Computed values

At the GGA-PBEsol level, tetragonal Al2 In1 Po4 Tl1 (P4/mcc) shows a relative energy E_rel (reference: I422 ordering) of -0.200 meV atom⁻¹.